First-principles data

Formula & Symmetry & System & Theory & Remark & Result \\
\hline
ordered Ba$_{0.5}$Sr$_{0.5}$ & Cmmm, No. 65 & - & MACE-MPA-0 (machine-learned potential) & - & formation energy per atom 0.0 eV atom⁻¹ \\
La2GeSi & Pmc21 & - & r2SCAN & - & Ge 4p orbital occupancy per atom 2.8; occupied Ge 4p band center relative to the Fermi level -2.60 eV; Si 3p orbital occupancy per atom 2.7; occupied Si 3p band center relative to the Fermi level -2.50 eV \\
O$_6$Os$_2$Zn & P4$_2$/mnm, No. 136 & - & r2SCAN & - & net spin moment 0.0 μB/atom \\
AlIn$_2$N$_3$ & Imm2, No. 44 & - & GW (G0W0@r2SCAN) & - & calculated direct gap E$_g$,dir 1.503 eV \\
MgZr2In & I4/mmm & (100) surface, 10.9 Å film & PBEsol & - & E$_{surf}$ 1.5 J/m^2 \\
ordered Cd$_{0.25}$Zn$_{0.75}$Se$_{0.75}$Te$_{0.25}$ & Pmm2, No. 25 & +2.4% uniaxial strain along [010], other dimensions held & PET-OMat-S (machine-learned potential) & - & lowest Γ-point phonon frequency excluding acoustic modes (imaginary reported as negative) 46.19 cm-1 \\
C3H7NO & P-1 & - & r2SCAN+rVV10 & - & electron effective mass at 5° from [1$\bar{1}$0] 2.1 m₀; electron effective mass at 18° from [01$\bar{1}$] 3.7 m₀; electron effective mass at 24° from [110] 6.1 m₀ \\
Be$_5$LiPd$_6$ & Immm, No. 71 & - & r2SCAN & - & Fermi-level DOS projected onto Pd 4d orbitals (per eV per Pd atom) 0.19 \\
MgP & P4$_2$/mnm, No. 136 & at 600 K & r2SCAN & - & median phonon MFP for thermal transport 33 nm; κ-weighted median phonon speed 3.5 km/s; median lifetime of the phonons responsible for heat conduction 8.6 ps \\
BeCl$_4$Li$_2$ & I$\bar{4}$2m, No. 121 & on the lattice of BeLi2Br4 & PBEsol & without LO-TO splitting & top zone-centre optical mode 510 cm-1 \\
Cs2LiAmCl6 & Fm-3m & - & r2SCAN+rVV10 & - & barycentre of the filled part of the Cl 3p band referenced to the valence band edge E$_v$ -2.58 eV \\
C$_{14}$H$_{10}$CoN$_8$O$_2$ & C2/m, No. 12 & - & r2SCAN+rVV10 & - & electron effective mass at 21° from [101] 10 m₀; electron effective mass m$_e$* along the b direction 36 m₀ \\